Pb$_{7}$C$_{2}$ (space group C2/m) by r2SCAN meta-GGA => conventional cell volume (Z = 16) 3891 Å³
Pt$_{7}$Cu$_{2}$ (space group P$\bar{3}$1m) by HSEsol => conventional cell volume 127.4 Å³, number of formula units Z 1
B$_{2}$AsP (space group Cm) by DFT (PBEsol) => conventional cell volume 200.1 Å³, number of atoms in the cell 16
Al$_{2}$GeTe (space group I$\bar{4}$2d) by HSE06 hybrid DFT => conventional cell volume 428.5 Å³, number of formula units Z 4
Cs$_{2}$HgTe (space group Fm$\bar{3}$m) by rMS-RPBEl => conventional cell volume 826.9 Å³, number of atoms in the cell 16
CoNi3Si8 (space group Cmmm) by PET-MAD-S 1.6 (machine-learned potential) => conventional cell volume 305.6 Å³, number of atoms in the cell 24, volume per atom 12.73 Å³
PtTi$_{2}$O$_{6}$ (space group P$\bar{3}$1m) by r2SCAN meta-GGA => conventional cell volume (9 atoms) 92.43 Å³
Nb5B6 (space group Cmmm) by PET-OMAD-S (machine-learned potential) => conventional cell volume 234.0 Å³, number of atoms in the cell 22
CaBeSi (space group P-6m2) by r2SCAN meta-GGA => conventional cell volume (3 atoms) 57.24 Å³
Ru$_{2}$Pt$_{3}$ (space group R$\bar{3}$m) by r2SCAN+SOC => conventional cell volume (hexagonal axes) 218.9 Å³, number of atoms in the cell 15, volume per atom 14.59 Å³
HfTaC$_{2}$ (space group R$\bar{3}$m) by DFT (PBEsol) => conventional cell volume (hexagonal axes, Z = 3) 138.2 Å³
Cu$_{9}$CoO$_{5}$ (space group P2/c) by r2SCAN+rVV10 => conventional cell volume (30 atoms) 378.6 Å³
Hg$_{3}$Te$_{2}$Cl$_{2}$ (space group I2$_{1}$3) by DFT (PBE) => conventional cell volume 906.6 Å³, number of formula units Z 4, volume per atom 32.38 Å³
LiInCu4 (space group F-43m) by DFT (PBEsol) => conventional cell volume 327.9 Å³, number of formula units Z 4, volume per atom 13.66 Å³
YTeCl (space group P6$_{3}$mc) by r2SCAN meta-GGA => conventional cell volume 196.4 Å³, number of formula units Z 2
RbSe$_{3}$Cl (space group R3m) by SevenNet-l3i5 (machine-learned potential) (remark: doubtful: it relaxed to a cell whose proportions differ from the given one's by over 8%) => conventional cell volume (hexagonal axes, Z = 3) 516.7 Å³
SnGe (space group Imm2) by GFN1-xTB (tight binding) => conventional cell volume 338.1 Å³, number of atoms in the cell 12, volume per atom 28.17 Å³
Li$_{2}$RaSnSe$_{4}$ (space group I$\bar{4}$2m) by PET-MAD-S 1.6 (machine-learned potential) => conventional cell volume (16 atoms) 461.2 Å³
3R-LaCuO$_{2}$ by r2SCAN meta-GGA => conventional cell volume (hexagonal axes, 12 atoms) 217.1 Å³
Zr$_{4}$NbGa$_{3}$ (space group I4/mmm) by r2SCAN meta-GGA => conventional cell volume (16 atoms) 306.2 Å³, volume per atom 19.14 Å³
InGaTlSb3 (space group Cc) by HSE06 hybrid DFT => conventional cell volume 805.9 Å³, number of atoms in the cell 24
FeCuS (space group P4/nmm) by MS-B86bl => conventional cell volume 81.22 Å³, number of formula units Z 2
CaLu2CrO6 (space group R-3) by MACE-MPA-0 (machine-learned potential) => conventional cell volume (hexagonal axes, Z = 3) 384.0 Å³
FrInO2 (space group I-42d) by DFT (PBEsol) => conventional cell volume 340.5 Å³, number of atoms in the cell 16
Eu$_{3}$Ag$_{2}$ (space group P4/mbm) by r2SCAN meta-GGA => conventional cell volume 307.2 Å³, number of atoms in the cell 10, volume per atom 30.72 Å³
fluorite-type tin dioxide by revPBE => conventional cell volume (Z = 4) 137.1 Å³
L12-ordered Fe$_{3}$Au by DFT (PBEsol) => conventional cell volume 50.99 Å³, number of atoms in the cell 4
BaPbGa$_{4}$O$_{8}$ (space group Pm) by r2SCAN meta-GGA => conventional cell volume 219.1 Å³, number of formula units Z 1
Cr$_{7}$Ge (space group Pm$\bar{3}$) by PET-OMat-S (machine-learned potential) => conventional cell volume (Z = 1) 94.72 Å³, volume per atom 11.84 Å³
PbBi$_{2}$HfO$_{6}$ (space group R3) by AM05 => conventional cell volume (hexagonal axes, Z = 3) 470.7 Å³
Hf$_{2}$MnFe (space group P4/mmm) by r2SCAN meta-GGA => conventional cell volume (4 atoms) 67.60 Å³, volume per atom 16.90 Å³
In3Al2P5 (space group Cm) by MACE-MPA-0+D3(BJ) (machine-learned potential) => conventional cell volume 469.3 Å³, number of atoms in the cell 20, volume per atom 23.47 Å³